DFT results

According to HSE12, rhombohedral Ca2LaN2 (R-3m, #166) has a calculated band-gap energy of 0.00 eV.
At the hybrid DFT (HSE06) level, cubic CdH6IrNa (F-43m, #216) (using the NaMgIrH6 cell parameters) shows a calculated band-gap energy of 4.56 eV.
At the DFT (r2SCAN) level, trigonal Ag2Ba3O9Pu (P-3m1, #164) shows a calculated band-gap energy of 0.00 eV.
According to hybrid DFT (HSE06), Cd4MgZnSe5Te (Cm) (-1% biaxial strain in the (001) plane) has a calculated band-gap energy of 1.64 eV.